First-principles data

When I [I4/mmm] is calculated with r2SCAN+D3, the cell volume V (2 atoms) is 77.44 Å³.
We ran DFT-PBEsol on Mg1 Te4 Zn3 [Pm] and found that its unit cell volume (8 atoms) is 233.8 Å³.
When As3 Bi1 Se6 [P2_1/m] is calculated with PET-OMAD-S (machine-learned potential), the conventional cell volume is 490.8 Å³ and the number of atoms in the cell is 20.
When MgO [P4/mmm] is calculated with optB88-vdW, the volume of the conventional unit cell is 31.67 Å³ and the number of atoms in the cell is 2.
When Ga1 Li3 O3 [R32] is calculated with MACE-MPA-0 (machine-learned potential), the cell volume (hexagonal axes) is 299.8 Å³, the number of atoms in the cell is 21 and the volume per atom is 14.28 Å³.
When WC-type MoC is calculated with SevenNet-l3i5 (machine-learned potential), the conventional cell volume (2 atoms) is 20.98 Å³ and the volume per atom is 10.49 Å³.
When Ge1 Rh1 Th1 [P-6m2] is calculated with DFT-r2SCAN, the conventional cell volume (3 atoms) is 63.15 Å³.
We ran MACE-MPA-0 (machine-learned potential) on ZrNbSiGe [Pmmm] and found that its conventional cell volume (Z = 1) is 69.82 Å³ and its volume per atom is 17.45 Å³.
When F1 N1 O4 S1 [R3m] is calculated with rev-vdW-DF2, the volume of the unit cell (hexagonal axes) is 317.7 Å³, the number of atoms in the cell is 21 and the volume per atom is 15.13 Å³.
When V1 W1 Zr2 [R-3m] is calculated with DFT-PBEsol, the cell volume V (hexagonal axes, Z = 3) is 217.6 Å³.
When I1 O6 Rb1 Sr2 [R-3] is calculated with DFT-PBEsol, the volume of the conventional unit cell (hexagonal axes, 30 atoms) is 492.1 Å³.
When B5 Co1 Ta1 V1 [R-3m] is calculated with DFT-r2SCAN, the unit cell volume (hexagonal axes) is 402.7 Å³, the number of atoms in the cell is 48 and the volume per atom is 8.390 Å³.
When Ag2 Rb1 Sb1 Te4 [I-42m] is calculated with PET-OMAD-S (machine-learned potential), the unit cell volume is 551.3 Å³ and the number of atoms in the cell is 16.
We ran EAM (force field) on Ag1 Co2 Cu2 [I4mm] and found that its conventional cell volume (Z = 2) is 128.6 Å³.
We ran r2SCAN+rVV10 on As1 Br1 Ni1 Zn1 [P3m1] and found that its unit cell volume is 1475 Å³ and its number of formula units Z is 20.
When cinnabar HgTe is calculated with r2SCAN+rVV10, the unit-cell volume (Z = 3) is 186.0 Å³.
When B2 YAu [Pm-3m] is calculated with BEEF-vdW, the cell volume is 47.72 Å³, the number of formula units Z is 1 and the volume per atom is 23.86 Å³.
When FeRhO2(SO4) [P-1] is calculated with r2SCAN+U+rVV10, the unit-cell volume (Z = 2) is 196.2 Å³ and the volume per atom is 10.90 Å³.
We ran DFT (LDA) on Al1 Bi2 O6 Sc1 [R3] and found that its unit cell volume (hexagonal axes, Z = 3) is 356.4 Å³ and its volume per atom is 11.88 Å³.
When Mo2 N6 Nb5 Pd2 [R3m] is calculated with r2SCAN+rVV10, the unit cell volume (hexagonal axes, 45 atoms) is 521.5 Å³.
We ran r2SCAN+rVV10 on Be1 In8 Pb1 Se20 Zn5 [I-4] and found that its volume of the unit cell (Z = 2) is 1835 Å³.
When Au3 Cd2 K1 [P6/mmm] is calculated with DFT-r2SCAN, the volume of the unit cell (6 atoms) is 137.9 Å³ and the volume per atom is 22.99 Å³.
We ran PET-MAD-S 1.6 (machine-learned potential) on Au3 Ba8 Cu1 [C2/m] and found that its cell volume V is 992.9 Å³ and its number of formula units Z is 2.
We ran DFT-r2SCAN on B2 Be2 Fe1 [C2/m] and found that its unit cell volume (Z = 2) is 81.70 Å³.
We ran DFT-r2SCAN on Li1 P1 Zn1 [P6_3mc] and found that its conventional cell volume is 89.60 Å³ and its number of formula units Z is 2.
When In3 Ir1 [I-4] is calculated with DFT-r2SCAN, the unit-cell volume (Z = 8) is 667.5 Å³.
When Hf1 N4 Si1 Zr1 [I2_12_12_1] is calculated with DFT-PBE, the unit-cell volume (Z = 4) is 351.1 Å³.
When Ga1 In3 Sb4 [P-43m] is calculated with DFT (LDA), the volume of the conventional unit cell is 258.9 Å³, the number of formula units Z is 1 and the volume per atom is 32.36 Å³.
When Ca4 S1 Se3 [Cmmm] is calculated with PET-OMAD-S (machine-learned potential), the cell volume is 391.8 Å³ and the number of formula units Z is 2.
When Hf1 O6 Pt2 [P-31m] is calculated with DFT-r2SCAN, the volume of the conventional unit cell (9 atoms) is 102.3 Å³.
When Cs2 H6 Ir1 K1 [Fm-3m] is calculated with DFT-r2SCAN, the volume of the unit cell (Z = 4) is 691.0 Å³.
When Li2 Np1 Rb2 Se4 [C2/m] is calculated with r2SCAN+rVV10, the unit cell volume is 488.3 Å³ and the number of formula units Z is 2.